DFT results

C8H18N8O4S2 in P2_1/c, no. 14 by r²SCAN+rVV10 → hole mass (along c) 2.1 m_e, hole mass (along b) 11 m_e
Rb2CdH4 in Pnma, no. 62 by r2SCAN → hole mass (along a) 1.3 m_e, hole mass (along b) 2.5 m_e, hole mass (along c) 5.4 m_e
Rb2PtS2 in Immm, no. 71 by r²SCAN+rVV10 → hole mass (along a) 0.75 m_e, hole mass (along b) 1.3 m_e, hole mass (along c) 8.8 m_e
Bi4(P2Se6)3 in P-1, no. 2 by r²SCAN+rVV10 → hole mass (at 21° from [11−1]) 3.8 m_e, hole mass (at 19° from [011]) 5.3 m_e, hole mass (at 36° from [1−11]) 6.5 m_e
Nd3TaO7 in Cmcm by r2SCAN → hole mass (along a) 0.98 m_e, hole mass (along b) 3.4 m_e, hole mass (along c) 3.8 m_e
Hg2CdGeF6 in C2/m, no. 12 by r²SCAN+rVV10 → hole mass (along [101]) 1.5 m_e, hole mass (along b) 3.1 m_e, hole mass (at 21° from c) 18 m_e
CaYPuO6 in P-31c by r2SCAN → hole mass (in the ab plane) 12 m_e, hole mass (along c) 2.3 m_e
Cs4Mo5O15(P2O7) in C222_1, no. 20 by r2SCAN → hole mass (along a) 29 m_e